First-principles data

We ran r²SCAN with HSE06 band edges on lutetium-site magnesium in fergusonite LuNbO₄ and found that its unpaired-electron count n_unp at a net charge of +3 is 0.00, its unpaired-electron count n_unp at a net charge of +2 is 1, its unpaired-electron count n_unp at a net charge of +1 is 0.00 and its unpaired-electron count n_unp at a net charge of -1 is 0.00.

We ran r²SCAN on BaZr(PO₄)₂ (P3̄, trigonal) and found that its principal EFG component V_zz at the Ba site is 2.97 ×10²¹ V/m², its η_Q(Ba) is 0.00, its absolute value of the nuclear quadrupole coupling constant of barium is 17.0 MHz, its highest zero-field quadrupole resonance frequency of the Ba nuclei is 8.48 MHz, its principal EFG component V_zz at the Zr site is -5.07 ×10²¹ V/m² and its η_Q(Zr) is 0.00.

We ran HSE06 on YAu₂Si₂ (I4/mmm, tetragonal) (at the lattice parameters of YFe₂Si₂) and found that its computed electronic band gap is 0.00 eV.

When Ag2Cr2SbS6 (C2/m) is calculated with r²SCAN, the hull distance is 49 meV per atom, the cohesive energy of the solid is 3.58 eV per atom, the ρ is 4.21 g/cm^3 and the ΔE_f with SOC is -0.573 eV per atom.